Calculated properties

## BaSr2(AsO4)2 (R-3m), p-type transport
r2SCAN + SOC results
remark: The holes are so heavy that they may hop rather than move in bands, which the calculation assumes
Seebeck coefficient S at T = 300 K and doping concentration 1e+18 cm⁻³: 770 μV K⁻¹
Seebeck coefficient S at T = 300 K and doping concentration 1e+19 cm⁻³: 572 μV K⁻¹
Seebeck coefficient S at T = 300 K and doping concentration 1e+20 cm⁻³: 376 μV K⁻¹
Seebeck coefficient S at T = 300 K and doping concentration 1e+21 cm⁻³: 195 μV K⁻¹